crystal & space group & case & functional & remark & result \\
\hline
Sc2AlC MAX phase & - & - & DFT-r2SCAN & - & density 3.038 g/cm^3; mean nearest-neighbour distance 2.490 Å; lattice parameter a 3.289 Å; lattice parameter c 15.04 Å; average of the 6 shortest interatomic distances from the C site 2.267 Å \\
Ta2V3Cu & P63/mmc & - & DFT-r2SCAN & metallic, and in good metals electrons carry most of the heat & B/G ratio 2.63; longitudinal wave speed c_L 5.31 km/s; v_t 2.66 km/s; Debye-averaged speed of sound 2.99 km/s; T_D 364 K; κ_L,min 0.99 W/m-K \\
RbNa2PdO2 & Pnnm & - & DFT-r2SCAN & - & formation energy -1.06 eV atom⁻¹ \\
Ga2Al2As2O9 & Pbam & Si substituting for Ga & r2SCAN with HSE06 band edges & - & number of unpaired electrons in the +1 charge state 0.00; number of unpaired electrons in the 0 charge state 1; number of unpaired electrons in the -1 charge state 0.00 \\